Computed values

| compound | space group | case | functional | remark | result |
|---|---|---|---|---|---|
| monoclinic zirconium(IV) oxide | - | yttrium–scandium defect pair (Y_Zr–Sc_Zr) | PBE0 | - | E_bind (Sc_Zr⁻ + Y_Zr⁻ → (Sc_Zr-Y_Zr)²⁻, > 0 is attractive) -0.14 eV |
| A-lanthanum sesquioxide | - | zirconium–nitrogen defect pair (Zr_La–N_O) | r2SCAN | the host may rearrange around N_O(+2) | E_bind (N_O²⁺ + Zr_La⁺ → (N_O-Zr_La)³⁺, > 0 is attractive) 0.57 eV |
| wurtzite GaN | P63mc | Sc on Ga's site next to Sn on Ga's site | HSE06 | - | E_bind (Fermi level at the valence band maximum, > 0 is attractive) 0.00 eV; E_bind (Fermi level in the middle of the gap, > 0 is attractive) 0.00 eV; E_bind (Fermi level at the conduction band minimum, > 0 is attractive) 0.00 eV; E_bind (neutral pair from neutral constituents, > 0 is attractive) 0.00 eV |
| baddeleyite-type hafnium(IV) oxide | - | vacancy–titanium defect pair (V_Hf–Ti_Hf) | r2SCAN | Ti_Hf–v_Hf(-4) may not be converged; Ti_Hf–v_Hf can rearrange into a lower defect; v_Hf(-4) may not be converged | E_bind (Ti_Hf⁰ + V_Hf⁴⁻ → (Ti_Hf-V_Hf)⁴⁻, > 0 is attractive) 0.58 eV |
| ordered Hf0.5Zr0.5O2 | Pc | aluminum–aluminum defect pair (Al_Zr–Al_Hf), ordered alloy | r2SCAN | the host may rearrange around Al_Hf–Al_Zr(0) | E_bind (Al_Hf⁰ + Al_Zr⁰ → (Al_Hf-Al_Zr)⁰, > 0 is attractive) 0.79 eV |
| monoclinic gallium sesquioxide | - | hafnium–beryllium defect pair (Hf_Ga–Be_Ga) | HSE06 | - | E_bind (Fermi level at the host's own trapped hole's level, > 0 is attractive) -0.20 eV; E_bind (Fermi level in the middle of the gap, > 0 is attractive) 0.58 eV; E_bind (Fermi level at the conduction band minimum, > 0 is attractive) 0.58 eV; E_bind (neutral pair from neutral constituents, > 0 is attractive) 3.57 eV |
| bixbyite diindium trioxide | Ia-3 | oxygen–gallium defect pair (O_i–Ga_In) | PBE0 | - | E_bind (Ga_In⁰ + O_i²⁺ → (Ga_In-O_i)²⁺, > 0 is attractive) 0.62 eV; E_bind (Ga_In⁰ + O_i⁺ → (Ga_In-O_i)⁺, > 0 is attractive) 0.54 eV; E_bind (Ga_In⁰ + O_i⁰ → (Ga_In-O_i)⁰, > 0 is attractive) 0.45 eV |
| 4H-carborundum | - | oxygen–nitrogen defect pair (O_C–N_C) | r2SCAN | - | E_bind (N_C⁺ + O_C²⁺ → (N_C-O_C)³⁺, > 0 is attractive) -0.87 eV; E_bind (N_C⁺ + O_C⁺ → (N_C-O_C)²⁺, > 0 is attractive) -0.40 eV; E_bind (N_C⁺ + O_C⁰ → (N_C-O_C)⁺, > 0 is attractive) 0.20 eV |